Computed values

With a test of r2SCAN+U's magnetic order (no splitting calculated), we obtain for ZnMo2O4 (Fd-3m) (remark: not an altermagnet) an average altermagnetic splitting ⟨ΔE⟩ from HSE06 of 0.000 eV.